Computed values

RPBE predicts that the (100) surface of TmIr4B4 in P42/n has an adsorption energy of C by RPBE of 2.47 eV.